According to r2SCAN meta-GGA, HfNi2Sn2 (space group P4/nmm) has a ratio of absorption cross-section to particle volume for a small sphere suspended in water at wavelengths of 400 to 700 nm of 15 μm²/μm³ and a ratio of absorption cross-section to particle volume for a small sphere suspended in water at wavelengths of 700 to 1350 nm of 4.9 μm²/μm³.

At the DFT (PBEsol) level, Be3HgTe4 (space group P-43m) shows a m_h* (harmonic average over directions) of 0.260 m0, an isotropic shear modulus μ (Hill approximation) of 28.37 GPa, a polycrystalline Young's modulus (Hill) of 72.68 GPa, an elastic stiffness constant C11 of 82.77 GPa and an elastic stiffness constant C12 of 41.56 GPa.